DFT results

Calculations on a-(Al<sub>2</sub>O<sub>3</sub>)<sub>0.299</sub>(GeO<sub>2</sub>)<sub>0.312</sub>(MgO)<sub>0.247</sub>(SiO<sub>2</sub>)<sub>0.143</sub> with r2SCAN with HSE06's shift (remark: a learned potential made the glass) yield a calculated Tauc optical gap of 4.811 eV and an index of refraction at 633 nm of 1.688.
With r2SCAN with HSE06's shift, we obtain for a-Si<sub>0.65</sub>Al<sub>0.3</sub>B<sub>0.05</sub>O<sub>0.627</sub>N<sub>0.798</sub> (remark: a learned potential made the glass) a calculated Tauc optical gap of 5.086 eV and an index of refraction at 633 nm of 1.837.
Calculations on a-(HfO<sub>2</sub>)<sub>0.633</sub>(Lu<sub>2</sub>O<sub>3</sub>)<sub>0.19</sub>(La<sub>2</sub>O<sub>3</sub>)<sub>0.076</sub>(SiO<sub>2</sub>)<sub>0.101</sub> with r2SCAN with HSE06's shift (remark: a learned potential made the glass) yield a calculated Tauc optical gap of 5.671 eV and an index of refraction at 633 nm of 2.003.
With r2SCAN with HSE06's shift, we obtain for a-Ge<sub>29</sub>Si<sub>32</sub>Se<sub>39</sub> (remark: a learned potential made the glass; this method failed a lab check: Tauc gap, between like materials) a calculated Tauc optical gap of 1.120 eV.
With r2SCAN with HSE06's shift, we obtain for a-Ge<sub>15</sub>Te<sub>75</sub>Se<sub>10</sub> (remark: a learned potential made the glass; this method failed a lab check: Tauc gap, between like materials) a calculated Tauc optical gap of 0.567 eV.
With r2SCAN with HSE06's shift, we obtain for a-(Al<sub>2</sub>O<sub>3</sub>)<sub>0.282</sub>(HfO<sub>2</sub>)<sub>0.474</sub>(MgO)<sub>0.244</sub> (remark: a learned potential made the glass) a calculated Tauc optical gap of 5.740 eV and an index of refraction at 633 nm of 1.867.
With r2SCAN with HSE06's shift, we obtain for a-Hf<sub>0.94</sub>Si<sub>0.06</sub>ON<sub>0.667</sub> (remark: a learned potential made the glass) a calculated Tauc optical gap of 3.455 eV and an index of refraction at 633 nm of 2.369.
With r2SCAN with HSE06's shift, we obtain for a-(SiO<sub>2</sub>)<sub>0.91</sub>(GeO<sub>2</sub>)<sub>0.09</sub> (remark: a learned potential made the glass) a calculated Tauc optical gap of 6.290 eV and an index of refraction at 633 nm of 1.471.
Calculations on a-Ge<sub>49</sub>Se<sub>51</sub> with r2SCAN with HSE06's shift (remark: a learned potential made the glass; this method failed a lab check: Tauc gap, between like materials) yield a calculated Tauc optical gap of 0.900 eV.
Calculations on a-Si<sub>0.81</sub>Ca<sub>0.19</sub>O<sub>0.301</sub>N<sub>1.006</sub> with r2SCAN with HSE06's shift (remark: a learned potential made the glass) yield a calculated Tauc optical gap of 4.790 eV and an index of refraction at 633 nm of 1.936.